Simulation summary

Q: What does optB88-vdW give for rock-salt InN (Fm-3m) (-1.6% biaxial strain in the (110) plane)?
A: The lowest optical phonon at the zone centre (negative if imaginary) is 241.5 cm⁻¹.

Q: What does HSE06+D3(BJ) give for PtNiSe₄ (P2/m)?
A: The lowest optical phonon at the zone centre (negative if imaginary) is 94.31 cm⁻¹.

Q: What does r2SCAN give for B2 RhAl (Pm-3m) (-1% biaxial strain parallel to (111))?
A: The lowest optical phonon at the zone centre (negative if imaginary) is 281.6 cm⁻¹.

Q: What does r2SCAN give for LaCu2InO4 (P-3m1)?
A: The lowest optical phonon at the zone centre (negative if imaginary) is 30.20 cm⁻¹.

Task: estimate the PBEsol result for HgCd₃Te₄ (Pmm2).
Answer: lowest optical phonon at the zone centre (negative if imaginary) 23.58 cm⁻¹, mean lattice thermal conductivity at 300 K 2.164 W/(m K) and mean lattice thermal conductivity at 300 K with a single isotope of each element 2.178 W/(m K)

Q: What does r2SCAN give for AuGaSe₂ (P4₂/m) (+1% biaxial strain parallel to (110))?
A: The lowest optical phonon at the zone centre (negative if imaginary) is 43.48 cm⁻¹.

Q: What does rigid-ion Morse (force field) give for Mg₂GeO₄ (Imma)?
A: The lowest optical phonon at the zone centre (negative if imaginary) is 150.9 cm⁻¹.

Task: estimate the rVV10 result for MoZrSnSe₆ (R3).
Answer: lowest optical phonon at the zone centre (negative if imaginary) 42.05 cm⁻¹

Q: What does rVV10 give for TiSn3S3Se5 (P3m1) (+0.8% uniaxial strain along [1-100])?
A: The lowest optical phonon at the zone centre (negative if imaginary) is 15.35 cm⁻¹.

Q: What does PBEsol give for Li₃Ga (Fm-3m) ((110) biaxial strain, ε∥ = -3.6%, ε⊥ = 0)?
A: The lowest optical phonon at the zone centre (negative if imaginary) is 219.8 cm⁻¹.

Q: What does PET-MAD-S 1.6 (machine-learned potential) give for B3 BeS (+2% biaxial strain parallel to (110))?
A: The lowest optical phonon at the zone centre (negative if imaginary) is 531.2 cm⁻¹.

Task: estimate the SevenNet-l3i5 (machine-learned potential) result for Rb₂PdF₅ (P4/mmm) (-1.2% biaxial strain parallel to (100)).
Answer: lowest optical phonon at the zone centre (negative if imaginary) 46.82 cm⁻¹

Q: What does HSE06 give for Pd3Rh (Pm-3m)?
A: The lowest optical phonon at the zone centre (negative if imaginary) is 160.2 cm⁻¹.

Q: What does r2SCAN+D3(BJ) give for Hf2S3Te (Pm)?
A: The lowest optical phonon at the zone centre (negative if imaginary) is 61.36 cm⁻¹.

Task: estimate the BEEF-vdW result for TiRuCoGa (F-43m) (external pressure of 8 GPa).
Answer: lowest optical phonon at the zone centre (negative if imaginary) 235.2 cm⁻¹

Q: What does PET-OMat-S (machine-learned potential) give for Ti3ZnAl3Si2 (P-62m)?
A: The lowest optical phonon at the zone centre (negative if imaginary) is 107.5 cm⁻¹.

Task: estimate the PBEsol result for zinc-blende InP (F-43m) (under +5.4% shear between [001] and [110]).
Answer: lowest optical phonon at the zone centre (negative if imaginary) 289.8 cm⁻¹

Q: What does r2SCAN give for Cu₂In₄SbPSe₄ (C222)?
A: The lowest optical phonon at the zone centre (negative if imaginary) is 44.23 cm⁻¹.

Q: What does PBEsol give for CaP3 (C2/m) (on the lattice of BaP3)?
A: The lowest optical phonon at the zone centre (negative if imaginary) is 38.45 cm⁻¹.

Task: estimate the r2SCAN result for Ge₅SSe₂Te₂ (R3m) ((0001) biaxial strain, ε∥ = +2%, ε⊥ = 0).
Answer: lowest optical phonon at the zone centre (negative if imaginary) 30.28 cm⁻¹

Task: estimate the rev-vdW-DF2 result for Rh3Cu (P4/mmm).
Answer: lowest optical phonon at the zone centre (negative if imaginary) 129.6 cm⁻¹

Q: What does PET-OMAD-S (machine-learned potential) give for SnSi₂Ge₃ (Cm) (-1% biaxial strain parallel to (001))?
A: The lowest optical phonon at the zone centre (negative if imaginary) is 62.54 cm⁻¹.

Task: estimate the vdW-DF2 result for Pd₂PtSn (P4/mmm).
Answer: lowest optical phonon at the zone centre (negative if imaginary) 69.77 cm⁻¹

Q: What does HSE06 give for LuMoN₃ (Ama2)?
A: The lowest optical phonon at the zone centre (negative if imaginary) is 74.84 cm⁻¹.